At the r2SCAN+rVV10 level, CsTlF2 [P21/m] shows a total magnetic moment per formula unit of 0.00 μB.

At the r2SCAN+U level, K2CoMo3O11 [C2/c] shows a total magnetic moment per formula unit of 0.00 μB.

At the HSE06 level, NaLiAg2S2 [P-4m2] shows a total magnetic moment per formula unit of 0.00 μB.

At the r2SCAN+rVV10 level, CsGaSbBr7 [Cm, no. 8] shows a total magnetic moment per formula unit of 0.00 μB.

According to r2SCAN, KMn4AsSe3 [Amm2, no. 38] has a total magnetic moment per formula unit of 0.00 μB.

According to PBE, TiVS4 (titanium vanadium sulfide) [P-3m1, no. 164] (remark: another spin order may be lower) has a total magnetic moment per formula unit of 0.50 μB.

According to vdW-DF, Ca2SrFeO6 (calcium strontium iron oxide) [I4/m, no. 87] (remark: doubtful: the run may have ended in a false, metastable or unconverged electronic or spin state; another spin order may be lower) has a total magnetic moment per formula unit of 2.65 μB.

According to r2SCAN+U, MnBO3 [C2/c, no. 15] has a total magnetic moment per formula unit of 4.0 μB.

At the r2SCAN+U level, BeMn2O4 (beryllium manganese oxide) [Pnma, no. 62] shows a total magnetic moment per formula unit of 0.00 μB.

According to r2SCAN+rVV10, MgSi4C4O [P3m1] has a total magnetic moment per formula unit of 0.00 μB.

According to LDA+U, TmBi2O4Cl [P4/mmm, no. 123] (remark: other calculations of this phase find no net moment) has a total magnetic moment per formula unit of 2.0 μB.

At the r2SCAN level, Pd5Ga3 [Cmmm] shows a total magnetic moment per formula unit of 0.00 μB.